| compound | symmetry | theory | result |
|---|---|---|---|
| YF3(101)/Si(111) stack | - | r2SCAN+rVV10 | minimum atom–atom distance between film and substrate 1.75 angstrom |
| tetragonal CsKS | P4_2/mmc, no. 131 | r²SCAN | min. optical phonon freq. at Γ (imag. as negative) 49.52 cm^-1 |